r²SCAN+rVV10 gives C$_{9}$H$_{6}$Cl$_{3}$NO (P2$_{1}$/c) a C–H nearest-neighbor distance of 1.08 Å, a C–O nearest-neighbor distance of 1.21 Å, a C–N nearest-neighbor distance of 1.37 Å, a C–C nearest-neighbor distance of 1.38 Å and a C–Cl nearest-neighbor distance of 1.77 Å.
r2SCAN gives AlCu$_{6}$Y$_{12}$ (Im$\bar{3}$) a modulus of rigidity of 29.8 GPa, an elastic modulus of 76.4 GPa, a ν of 0.28, a mass per unit volume of 5.12 g cm⁻³, a B of 58.5 GPa and a universal anisotropy index A^U of 0.03.
r2SCAN predicts that In$_{12}$ZnMg$_{6}$ (R$\bar{3}$) has a Fermi-level DOS projected onto Zn 3d orbitals (per eV per Zn atom) of 0.010, a Fermi-level DOS projected onto In 5s orbitals (per eV per In atom) of 0.13 and a Fermi-level DOS projected onto In 5p orbitals (per eV per In atom) of 0.41.
HSE06 gives HfCs$_{6}$S$_{4}$ (P6$_{3}$mc) a calculated band gap of 0.00 eV.